Computed values

In₃As₂P (space group #156); DFT (PBEsol); unit cell volume (Z = 1): 163.7 Å³
anatase hafnium dioxide (space group #141); optB88-vdW; cell volume (12 atoms): 166.6 Å³